{"formula": "B1 AgBr", "xc": "BLYP", "remark": "of the electrons alone, at long wavelengths", "index of refraction (n)": 2.36, "birefringence magnitude": 0.000, "lab value": "refractive index 2.25 (bromyrite, at 589 nm, cubic)"}
{"formula": "Li24TaNb7O32", "sg": "R3m", "xc": "HSE06", "formation energy per atom [eV per atom]": -2.51}
{"formula": "CoNi2Pd6", "sg": "Fmmm", "xc": "r²SCAN", "Co magnetic moment [Bohr magnetons]": 2.33, "Ni magnetic moment [Bohr magnetons]": 1.06}
{"formula": "ZrSiTe4", "sg": "Cmc2_1", "xc": "r2SCAN and r2SCAN+rVV10", "optical permittivity ε_opt": 12.9, "ionic dielectric constant": 2.72, "index of refraction (n)": 3.59, "birefringence magnitude": 0.672, "reflectance R (hν < Eg)": 0.319, "αe [Å³ per formula unit]": 33.5}
{"formula": "Sr4GeS5", "sg": "I4", "xc": "r2SCAN+rVV10", "pressure coefficient of the band gap dE_g/dP [meV/GPa]": -89.8, "calculated V(dE_g/dV) [eV]": 4.55, "calculated derivative of the smallest direct gap with respect to ln V [eV]": 2.81, "K [GPa]": 50.7}
{"formula": "ML ZrSe3/TaC(100) interface", "xc": "r2SCAN+rVV10", "remark": "the sheet didn't stay whole", "unrelaxed work of adhesion [J m-2]": 1.40, "vertical separation dz at the interface [angstrom]": 2.88, "WF of the contact [eV]": 3.63, "vacuum level with the sheet relative to that without it [eV]": 1.35}
{"formula": "Ba3Pd4Zn2In2", "sg": "P-3m1", "xc": "r²SCAN", "unscreened free-carrier plasma energy ħω_p [eV]": 3.71, "lowest bare plasma energy over all polarisations [eV]": 2.89, "energy of the lowest-lying plasmon [eV]": 6.40, "−Re(ε)/Im(ε) at a wavelength of 633 nm": 0.51, "fraction of incident sunlight absorbed by an opaque specimen [%]": 39, "visible light transmittance of a 10 nm film [%]": 34}
{"formula": "Zn2Au3TaO6", "sg": "C2/m", "xc": "r²SCAN", "modulus of rigidity (G) [GPa]": 41, "modulus of elasticity [GPa]": 112}
{"formula": "CuIn2AsS2", "sg": "I-4m2", "case": "(100) surface, 8.1 Å film", "xc": "r2SCAN+D3(BJ)", "calculated Eg^dir [eV]": 0.377}
{"formula": "YNi2Al2", "sg": "P4/nmm", "xc": "r²SCAN", "electric field gradient (EFG) Vzz at yttrium nuclei [×10²¹ V/m²]": 3.00, "EFG asymmetry parameter η at the Y site": 0.00}
{"formula": "amorphous As28S51Se21", "xc": "r²SCAN", "remark": "a learned potential made the glass", "zero-frequency dielectric constant": 7.797}
{"formula": "MgGeN2", "sg": "I-42d", "xc": "r2SCAN shifted to the HSE06 gap", "energy at which direct absorption first reaches 1 per micrometre [eV]": 4.03, "calculated blueshift of the absorption onset from the bandgap [eV]": 0.07, "energy at which direct absorption first reaches 10 per micrometre [eV]": 4.82, "direct absorption coefficient at 589 nm [per μm]": 0.00, "ideal solar cell efficiency for a 0.5 μm thick absorber with direct absorption only [%]": 0.0}
{"formula": "SrCaPtAu", "sg": "Amm2", "xc": "r²SCAN", "average Bader charge of Sr [e]": 1.36, "average Bader charge of Ca [e]": 1.40, "average Bader charge of Pt [e]": -1.53, "average Bader charge of Au [e]": -1.23}
{"formula": "MgSiO3", "sg": "Pna21", "xc": "r²SCAN", "electron effective mass along a [m_e]": 0.42, "me*[010] [m_e]": 0.45, "me* along c [m_e]": 0.47}
{"formula": "SrAu3Ga3", "sg": "Pmmn", "xc": "r²SCAN", "CIE 1976 lightness": 82, "a* value": 4, "b*": 4, "colour coordinate C* (CIELAB)": 6}
{"formula": "SrMgAu2Si2", "sg": "P-3m1", "xc": "r²SCAN", "electronic density of states at the Fermi level N(EF) [per eV per atom]": 0.35}